First-principles data

compound	symmetry	method	remark	result
TeSe3O	P1, No. 1	r²SCAN with spin–orbit coupling	The undoped crystal's own electrons and holes change the coefficient by 10 μV/K or more up to 10¹⁸ per cm³ at 900 K, and the second set's often at heavier doping and lower temperature too. Those values hang on the gap, and on giving electrons and holes the same relaxation time. r2SCAN usually makes a gap too narrow. HSE06 gives these bands a gap of 1.70 eV	intrinsic σ/τ along the most conductive axis at 600 K 5.2e-05 ×10¹⁸ per Ω m s; intrinsic σ/τ along the most conductive axis at 900 K 0.0052 ×10¹⁸ per Ω m s; second-highest principal conductivity over scattering time at 600 K without doping 3.1e-05 ×10¹⁸ per Ω m s; second-highest principal conductivity over scattering time at 900 K without doping 0.0033 ×10¹⁸ per Ω m s; undoped σ/τ along the least conducting axis at 600 K 2.3e-05 ×10¹⁸ per Ω m s; undoped σ/τ along the least conducting axis at 900 K 0.0022 ×10¹⁸ per Ω m s
CrW2V2	C2/m, No. 12	DFT-r2SCAN	-	real part of the dielectric constant at a wavelength of 633 nm 0.42; imaginary part of the relative permittivity at 633 nm 29